Compound & Symmetry & System & Theory & Remark & Formation energy [eV] \\
\hline
Al5P3Se3 & Pmm2, No. 25 & neutral V_Se defect, site 1b at 0 0.5 0.25, Se-rich & r²SCAN & - & 2.80 \\
Mg2NaCsSb2 & P4mm, No. 99 & neutral V_Na defect, 24-atom cell, from the pure elements & r²SCAN & - & 1.47 \\
BiCsSTe & R3m, No. 160 & neutral V_Cs defect, 28-atom cell, from the pure elements & HSE & doubtful: it includes the strain energy of another functional's geometry & 3.03 \\
CuF3 & - & neutral V_Cu defect in a sheet, 32-atom cell, F-rich & rMS-RPBEl & doubtful: it includes the strain energy of another functional's geometry & 2.37 \\
VFeO4 & Imma, No. 74 & neutral Vac_V defect, 24-atom cell, from the pure elements & r²SCAN & doubtful & 11.64 \\
Ag3In7Sn2 & P3m1 & neutral Sn-on-In antisite (site 2 of 7), 36-atom cell, from the pure elements & r²SCAN & doubtful: it includes the strain energy of another functional's geometry & 0.27 \\
Al20Cr2La & Fd-3m, No. 227 & neutral V_La defect, La-rich & r²SCAN & - & 2.79 \\
LiNa3Cs2As2 & Pm, No. 6 & neutral V_Li defect, 32-atom cell, from the pure elements & HSE & doubtful: it includes the strain energy of another functional's geometry & 1.44 \\
MoTaS3Te & Imm2, No. 44 & neutral Mo_Te defect, 24-atom cell, from the pure elements & r2SCAN+rVV10 & doubtful: the cell, or its vacuum, may be too small for this result & 2.53 \\
La2IrPt3Ga4 & P-4m2 & neutral H interstitial, 30-atom cell, from the pure elements & r2SCAN+rVV10 & - & 0.03 \\
Al4Zn4Ag3 & P-1, No. 2 & neutral H_i defect, 33-atom cell, from the pure elements & BEEF-vdW & doubtful: it includes the strain energy of another functional's geometry & 0.91 \\
HfSnS2Te2 & Cm & neutral Sn vacancy (next to 2 S and 4 Te), 36-atom cell, from the pure elements & PET-MAD-S 1.6 (machine-learned potential) & - & 1.91 \\